First-principles data

When monoclinic KLaTi2O6 (C2/m, no. 12) is calculated with PBEsol, the static dielectric constant is 18.
When tetragonal CsZn4BiAs2 (P4/mmm, no. 123) (-1% uniaxial deformation along [001]) is calculated with HSE06, the lowest optical phonon at the zone centre (negative if imaginary) is -44.40 cm⁻¹.
We ran r2SCAN on ZrNiAuAl (P-3m1) and found that its shear modulus is 70.0 GPa, its Young's modulus is 182 GPa, its Poisson ratio is 0.30, its density is 9.40 g/cm³, its hydrostatic bulk modulus is 153 GPa and its universal anisotropy index is 0.36.
We ran HSE06 on trigonal C6H15BrN3NaO3 (P31c, no. 159) and found that its theoretical least direct gap is 5.93 eV and its theoretical band gap with spin-orbit coupling is 5.83 eV.
We ran PET-MAD-S 1.6 (machine-learned potential) on Sc2CuAuGa2 (Pmc21) and found that its shear modulus (Hill average) is 47.97 GPa, its Young's modulus (Hill average) is 123.2 GPa, its highest zone-centre vibration of the computed cell is 251.2 cm⁻¹, its energy of mixing from ScCuGa and ScAuGa in the Pnma structure is -0.223 meV/atom, its Poisson's ratio (Hill average) is 0.284 and its longitudinal speed of sound in a polycrystal is 4.510 km/s.
We ran HSE06 on monoclinic TaNb3B2C2 (Cm, no. 8) and found that its theoretical band gap is 0.0 eV.
We ran r2SCAN on rhombohedral Zr2GaN (R3m, no. 160) and found that its bulk modulus is 152 GPa.
We ran r²SCAN+SOC on tetragonal IrRh6In (P4/mmm, no. 123) and found that its formation energy is -0.1 eV/atom.
We ran r²SCAN+rVV10 on triclinic C20H18Fe3N4O18 (P-1, no. 2) and found that its elastic constant (C45) is 0.7 GPa, its elastic constant (C46) is 3.3 GPa and its elastic constant (C56) is -0.3 GPa.
When monoclinic ZnFeSnF6 (C2, no. 5) is calculated with r²SCAN+U and HSE06, the static dielectric constant is 16.
We ran BEEF-vdW on tetragonal CeRhIn5 (P4/mmm, no. 123) (remark: in its own antiferromagnetic order) and found that its net magnetic moment is 0.0 μB/atom.
We ran r²SCAN+rVV10 with HSE06 band edges on Fm-3m Rh(100) on Cmcm Ta3N5(110) (remark: this method failed a lab check: a barrier's change between two metals on one substrate) and found that its electron barrier is 0.725 eV and its hole barrier is 1.51 eV.
We ran r²SCAN+SOC on monoclinic Na2Cu4S3 (C2/m, no. 12) (remark: The undoped crystal's own electrons and holes change the coefficient by 10 μV/K or more up to 10¹⁹ per cm³ at 300 K, up to 10²⁰ at 600 K and up to 10²⁰ at 900 K, and the second set's often at heavier doping and lower temperature too. Those values hang on the gap, and on giving electrons and holes the same relaxation time. r2SCAN usually makes a gap too narrow. HSE06 gives these bands a gap of 0.78 eV) and found that its undoped Seebeck coefficient (third, 300 K) is -244 μV/K, its undoped Seebeck coefficient (third, 600 K) is -182 μV/K and its undoped Seebeck coefficient (third, 900 K) is -159 μV/K.
When SrCaAg2Zn2 (P-3m1) is calculated with r2SCAN, the bulk modulus is 45 GPa.
When rhombohedral CaSiF6 (R-3, no. 148) is calculated with PBEsol (remark: without LO-TO splitting), the highest zone-center phonon frequency is 706 cm-1.
We ran PBEsol on tetragonal TaAuGa2 (P4/mmm, no. 123) and found that its lowest optical phonon at the zone centre (negative if imaginary) is 61.93 cm⁻¹.